{"compound": "La2CuSi3", "space_group": "Fmmm", "method": "r²SCAN", "resistivity times mean free path along worst axis [×10⁻¹⁶ Ω m²]": 36.0}